Computed values

FeAl2F9 [P-3m1], (0001) surface, ending in half a plane of F over Al, from the bulk band edges / HSE06 hybrid DFT / surface electron affinity: 7.4 eV
GaCrSnO6 [P42nm], (101) surface, ending in O over GaO / r2SCAN meta-GGA / work function: 7.6 eV
VPdPtAu [P4mm] / r2SCAN meta-GGA / field gradient Vzz (V): 3.59 ×10²¹ V/m² / quadrupole coupling size (V): 4.52 MHz / highest NQR line (V): 0.964 MHz / field gradient Vzz (Pd): 2.47 ×10²¹ V/m² / field gradient's asymmetry (Pd): 0.48
NbNiSn [P63/mmc] / r2SCAN meta-GGA / mean Bader charge (Nb): 0.87 e / mean Bader charge (Ni): -0.58 e / mean Bader charge (Sn): -0.28 e
VCaKCl<sub>6</sub> [P-31c] / r2SCAN+U+rVV10 / effective density of valence states at 300 K: 6.7e+20 per cm³ / distance to the next valence band of its spin: 0.00 eV / distance to the valence top of the other spin: 1.02 eV
W<sub>2</sub>NbTa<sub>6</sub> [C2/m] / r2SCAN meta-GGA (remark: metallic, and in good metals electrons carry most of the heat) / bulk over shear modulus: 3.08 / longitudinal sound speed: 4.38 km/s / transverse sound speed: 2.08 km/s / mean sound speed: 2.34 km/s / Debye temperature: 269 K / minimum lattice thermal conductivity: 0.70 W/(m K)
ZnCuAgGeTe<sub>4</sub> [I-4], (001) in-plane biaxial strain of -1% / r2SCAN meta-GGA / density of states within about 0.2 eV of the Fermi level: 0.065 states/eV per atom / energy relative to the unstrained cell: 1.058 meV/atom / mean in-plane stress, positive in tension: -0.584 GPa
SnAu [P2<sub>1</sub>/m] / r2SCAN meta-GGA / formation energy: -0.1 eV/atom [expt.: SnAu (nickel arsenide structure, P63/mmc): formation enthalpy = -31 kJ/mol, or -0.16 eV/atom]
C<sub>16</sub>H<sub>39</sub>NaO<sub>6</sub>Si<sub>3</sub> [R3] / r2SCAN+rVV10 / volume: 9 Å³/atom
NbNaO<sub>2</sub>F<sub>2</sub> [P2<sub>1</sub>/c], conduction-band electrons / r2SCAN+SOC / highest power factor over relaxation time (300 K): 22 ×10¹⁰ W/(m K² s) / highest power factor over relaxation time (600 K): 31 ×10¹⁰ W/(m K² s) / highest power factor over relaxation time (900 K): 37 ×10¹⁰ W/(m K² s)
CdV<sub>2</sub>O<sub>10</sub>P<sub>2</sub> [Fdd2] / r2SCAN+U / magnetisation: 0.14 T
YTe deposited on Si(001) / r2SCAN meta-GGA / interface energy: 0.56 J/m²
α-In<sub>2</sub>Se<sub>3</sub> monolayer (octahedral In down) supported on NbN(100) / r2SCAN+rVV10 (remark: the sheet didn't stay whole) / unrelaxed work of separation: 1.856 J/m² / spacing: 2.666 Å / work function of the contact: 3.207 eV / change of vacuum level on adding the sheet: 0.864 eV
Al<sub>13</sub>La<sub>16</sub> [P-62m] / r2SCAN meta-GGA / resistivity times mean free path along worst axis: 61.5 ×10⁻¹⁶ Ω m² / spin polarisation of current: 1 %
ReTc2N [P-6m2] / r2SCAN meta-GGA / resistivity times mean free path along worst axis: 10.8 ×10⁻¹⁶ Ω m²
Sc2MnRu5Si2 [P4/mbm] / r2SCAN meta-GGA / states at the Fermi level: 0.63 per eV per atom